| compound | symmetry | functional | result |
|---|---|---|---|
| monoclinic Zr2Hf3S10 | C2/m | MACE-MPA-0+D3(BJ) (machine-learned potential) | conventional cell volume 652.1 Å³; number of formula units Z 2 |
| orthorhombic SnAg2S2Te | Cmc21 | HSE06 | conventional cell volume 660.7 Å³; number of atoms in the cell 24; volume per atom 27.53 Å³ |
| SnPbZr2O6 | Pmm2 | PBEsol | unit cell volume (Z = 1) 143.1 Å³ |
| hexagonal PtRaO3 | P63mc | r2SCAN | conventional cell volume (10 atoms) 164.0 Å³ |